compound	symmetry	system	method	remark	result	expt.
(110) monoclinic Ca2Nb2O7 surface	C2/m, monoclinic	d_slab = 10.9 Å	HSE06	-	surface ionization potential (IP) 7.66 eV	-
Li2O2	C2/m	(20-1) surface, ending in Li over O, from the bulk band edges	r2SCAN	-	surface ionization potential (IP) 4.15 eV	-
LiTaF6	R-3	(11-26) surface, ending in F over 2 F, from the bulk band edges	HSE06	-	surface ionization potential (IP) 12.13 eV	-
(103) tetragonal ZrS surface	I41md, tetragonal	outermost layer Zr, subsurface ZrS, from the bulk band edges	r2SCAN	-	surface ionization potential (IP) 3.74 eV	-
BiScSe3	P21/m	(10-1) surface, ending in Se over Se and Sc, from the bulk band edges	HSE06	-	surface ionization potential (IP) 5.81 eV	-
(100) orthorhombic Mg3CdO4 surface	Pmn21, orthorhombic	outermost layer O, subsurface 2 Mg, from the bulk band edges	HSE06	-	surface ionization potential (IP) 6.90 eV	-
(101) tetragonal Cu2InGaTe4 surface	I-4, tetragonal	outermost layer Cu, subsurface Te and Cu, from the bulk band edges	r²SCAN+rVV10	-	surface ionization potential (IP) 4.80 eV	-
(11-20) rhombohedral CaBiO3 surface	R3, rhombohedral	outermost layer O, subsurface O and O, from the bulk band edges	r2SCAN	-	surface ionization potential (IP) 5.41 eV	-
(010) triclinic Cs2K2Cd3O5 surface	P-1, triclinic	-	r2SCAN	-	surface ionization potential (IP) 2.38 eV	-
ReSeTe	-	sulfur substitutional on selenium (site 1 of 2) in a sheet, 1-in-12 replacement	HSE06	doubtful	ionization potential (IP) 5.30 eV	-
(101) tetragonal LiBeAs surface	P4/nmm, tetragonal	outermost layer Li, subsurface Be, from the bulk band edges	r2SCAN	-	surface ionization potential (IP) 3.45 eV	-
(0001) hexagonal Ba3Nb6Si4O26 surface	P-62m, hexagonal	outermost layer 6 O, subsurface 3 Nb, from the bulk band edges	r2SCAN	-	surface ionization potential (IP) 8.38 eV	-
Y3SbO7	Cmcm	(110) surface, ending in half a plane of O over 2 O and Y, from the bulk band edges	HSE06	-	surface ionization potential (IP) 6.96 eV	-
ScBr3	-	atomically thin sheet	r2SCAN	-	ionization potential (IP) 7.66 eV	-
(20-1) monoclinic InGeO3 surface	C2/m, monoclinic	-	r2SCAN	-	surface ionization potential (IP) 5.65 eV	-
(100) cubic TaCu3Po4 surface	P-43m, cubic	-	r2SCAN	-	surface ionization potential (IP) 4.23 eV	-
(10-1) monoclinic Sc2Te3 surface	P21/m, monoclinic	outermost layer Te, subsurface Te and Sc, from the bulk band edges	HSE06	-	surface ionization potential (IP) 5.27 eV	-
(100) tetragonal Fr2NbSeBr5 surface	I4mm, tetragonal	d_slab = 11.3 Å	PBEsol	-	surface ionization potential (IP) 6.01 eV	-
(110) tetragonal Ba4TiBi4 surface	P42/nmc, tetragonal	-	r²SCAN+rVV10	-	surface ionization potential (IP) 3.29 eV	-
(111) triclinic UH12C8O6 surface	P-1, triclinic	outermost layer O (out of CO), subsurface H, C, O, H, HCO, C (out of CO) and H, from the bulk band edges	r²SCAN+rVV10	-	surface ionization potential (IP) 8.67 eV	-
(110) orthorhombic Mg4Se3S surface	Pmn21, orthorhombic	outermost layer MgSe, subsurface MgSe and MgSe, from the bulk band edges	HSE06	-	surface ionization potential (IP) 6.91 eV	-
PbFAt	-	antimony substitutional on lead in a sheet, 1-in-8 replacement	HSE06	doubtful	ionization potential (IP) 5.45 eV	-
(001) orthorhombic CuVO4 surface	Imma, orthorhombic	outermost layer 2 O, subsurface V, from the bulk band edges	r²SCAN+rVV10	-	surface ionization potential (IP) 7.85 eV	-
(01-15) rhombohedral GdCuO2 surface	R-3m, rhombohedral	outermost layer a half layer of GdO2, subsurface Cu, from the bulk band edges	r2SCAN	-	surface ionization potential (IP) 5.20 eV	-
(010) monoclinic Ba2ZnO3 surface	C2/c, monoclinic	outermost layer a half layer of Zn4O2, subsurface Ba2O3, from the bulk band edges	r2SCAN	-	surface ionization potential (IP) 4.24 eV	-
(101) tetragonal La2MoO5 surface	I4/m, tetragonal	outermost layer O, subsurface LaO, from the bulk band edges	r²SCAN+U	-	surface ionization potential (IP) 4.70 eV	-
(11-20) wurtsalt ZnZrN2 surface	-	d_slab = 8.2 Å	r²SCAN+rVV10	-	surface ionization potential (IP) 4.51 eV	-
(111) zeta-Nb2O5 surface	-	outermost layer O, subsurface O and O, from the bulk band edges	r2SCAN	-	surface ionization potential (IP) 7.54 eV	Nb2O5 (phase not stated): surface ionisation energy 7.79 eV
ZnInAsTe	Pmn21	(010) surface	r²SCAN+rVV10	-	surface ionization potential (IP) 5.19 eV	-
(110) orthorhombic La3AlO6 surface	Cmc21, orthorhombic	-	r²SCAN+rVV10	-	surface ionization potential (IP) 4.80 eV	-
(010) monoclinic Ba2SrAl2As4 surface	C2/m, monoclinic	d_slab = 8.3 Å	HSE12s	-	surface ionization potential (IP) 3.42 eV	-
(0001) rhombohedral CsRb2Ag3Bi2 surface	R-3m, rhombohedral	-	r2SCAN	-	surface ionization potential (IP) 2.80 eV	-